First-principles data

At the PBEsol+DMFT level, Ge3 La3 Ru2 (space group C2/m, No. 12) (+2% biaxial strain in the (010) plane) shows a γel of 10.264 mJ/(mol K²).
At the PBEsol+DMFT level, C1 Cr1 Ga1 V1 (space group P63mc, No. 186) shows a γel of 8.764 mJ/(mol K²).
At the PBEsol+DMFT level, Li1 Ni3 (space group Pm-3m, No. 221) shows a γel of 30.696 mJ/(mol K²).
According to PBEsol+DMFT, Co2 Ni8 Pt1 (space group C2/m, No. 12) has a γel of 226.1 mJ/(mol K²).
According to PBEsol+DMFT, Au1 Ba4 Rh1 (space group P4/mmm, No. 123) has a γel of 8.562 mJ/(mol K²).
At the PBEsol+DMFT level, Mo1 Se1 Te1 (space group P-3m1, No. 164) shows a γel of 3.330 mJ/(mol K²).
According to PBEsol+DMFT, BaNi2Si (space group Pmmn) has a γel of 4.944 mJ/(mol K²).
At the PBEsol+DMFT level, Co2 Ni1 (001) (space group I41/amd, No. 141) (10.3 Å film) shows a γel of 75.39 mJ/(mol K²).
According to PBEsol+DMFT, Ni4 Pd1 Pt3 (space group Pmm2, No. 25) has a γel of 77.256 mJ/(mol K²).
According to PBEsol+DMFT, Ni5GeAs2 (space group Immm) has a γel of 14.600 mJ/(mol K²).
At the PBEsol+DMFT level, IrRhZnGa (space group F-43m) shows a γel of 2.508 mJ/(mol K²).
At the PBEsol+DMFT level, In1 Mn1 Si1 (space group Pmmm, No. 47) shows a γel of 23.121 mJ/(mol K²).
According to PBEsol+DMFT, Nb1 O4 Ti1 (space group I-4m2, No. 119) has a γel of 71.28 mJ/(mol K²).
At the PBEsol+DMFT level, Bi2 Fe1 Zr6 (space group P-62m, No. 189) shows a γel of 24.813 mJ/(mol K²).
At the PBEsol+DMFT level, MnFeGe2 (space group P4/mmm) shows a γel of 15.816 mJ/(mol K²).
According to PBEsol+DMFT, Pt1 Rh2 (001) (space group I4/mmm, No. 139) (11.5 Å film) has a γel of 18.762 mJ/(mol K²).
At the PBEsol+DMFT level, Co2 Pt1 (100) (space group Pnma, No. 62) (7.7 Å film) shows a γel of 91.35 mJ/(mol K²).
At the PBEsol+DMFT level, ZrTiGe (space group P4/nmm) shows a γel of 7.662 mJ/(mol K²).
According to PBEsol+DMFT, Co5 Pd1 (space group P-3m1, No. 164) has a γel of 89.16 mJ/(mol K²).
According to PBEsol+DMFT, La2PdPtGe2N2 (space group P-4m2) has a γel of 6.832 mJ/(mol K²).
At the PBEsol+DMFT level, C3 N2 Ti3 V2 (space group I4/mmm, No. 139) shows a γel of 12.78 mJ/(mol K²).
According to PBEsol+DMFT, a (001)-oriented film of Mo1 Ta4 (about 8 Å thick ({100} on the underlying cubic axes)) has a γel of 9.285 mJ/(mol K²).
At the PBEsol+DMFT level, HoCo3B2 (space group P6/mmm) (+1.5% uniaxial strain along [11-20]) shows a γel of 8.964 mJ/(mol K²).
According to PBEsol+DMFT, Ni2Cu4Al (space group R3m) has a γel of 12.082 mJ/(mol K²).